Calculated properties

HSE06 predicts that a selenium dopant on a phosphorus site in Ba₃Si₄P₆ [#11] (on the 2e position, fractional coordinates 0.1, 0.25, 0.41) has a trap level E_t − E_v (+1/0) of 1.08 eV and a trap depth E_c − E_t (+1/0) of 0.00 eV.
r²SCAN+U gives Tl₂AgUBr₈ [#10] a m_e* (9° from c*) of 14 m0 and an electron effective mass along the b axis of 29 m0.
r²SCAN predicts that an arsenic dopant on a selenium site in a sheet of Bi₂S₂Se (1 of 7 replaced) has an a-axis length of 4.078 Å, a thickness between the outermost atoms of 6.763 Å, a doped-site bond distance d_avg, averaged over the 6 nearest neighbours of 3.017 Å and a change in the in-plane area per atom of 0.004 %.
r²SCAN predicts that NaNS₂O₄F₂ [#14] has an E_above_hull of 109 meV/atom, an energy of cohesion of 3.94 eV/atom and a crystallographic density D_x of 2.34 g/cc.